DFT results

r²SCAN predicts that orthorhombic La2Mg4PtAu (Amm2) has a bulk elastic modulus of 60 GPa.

r²SCAN predicts that tetragonal HfZr2In (P4/mmm) has a volume-normalised absorption cross-section of a small spherical particle in water over 400–700 nm of 14 μm²/μm³ and a volume-normalised absorption cross-section of a small spherical particle in water over 700–1350 nm of 4.8 μm²/μm³.

r²SCAN predicts that trigonal Pb3Zn3PoO6(PO4)2 (P321) has an electron band mass of 22.00 m_0.

r2SCAN+U gives Fe7O8 (P-1) an electron density-of-states effective mass of 8.9 m_0, an effective density of states at the conduction band edge at room temperature of 6.7e+20 cm⁻³, an energy of the next same-spin conduction band above the lowest conduction band of 0.00 eV, a separation between the spin-up and spin-down conduction band minima of 0.41 eV, an effective mass (holes) of 7.7 m_0 and a hole density-of-states effective mass of 5.2 m_0.

r²SCAN predicts that RbAgSi2 (P4/mmm) (remark: without LO-TO splitting) has a highest phonon wavenumber at q = 0 (without LO–TO splitting) of 696 cm^-1.

PBEsol+DMFT gives cubic V6InSb (Pm-3) a largest lasting magnetic moment of any d shell in the paramagnetic regime of 0.397 Bohr magnetons, a largest unscreened (instantaneous) d-shell local moment of 1.961 Bohr magnetons and a mass enhancement m*/m of 1.420.

r²SCAN predicts that β-yttrium trialuminide (R-3m) has a nearest-neighbour Al–Al distance of 2.69 Å and an Y–Al nearest-neighbor distance of 3.02 Å.

r²SCAN predicts that tetragonal Ir3Cu5 (P4/n) has a magnetization M of 0.00 μB/atom.